Within PET-OMat-S (machine-learned potential), In3Ge (I4/mmm, tetragonal) (remark: doubtful: it relaxed to a cell whose proportions differ from the given one's by over 8%) is found to have a volume of 25.5 Å3/atom.